Simulation summary

formula, space group, system, functional, Hubbard parameter U of the frontier d bands in the constrained random-phase approximation [eV], Hund's exchange JH of the frontier d bands from constrained RPA [eV], "U/W (cRPA, frontier d bands)"
spinel AlV₂O₄, Fd3̄m, bands: r2scan, constrained RPA (on r²SCAN's bands without spin), 5.2, 0.50, 1.74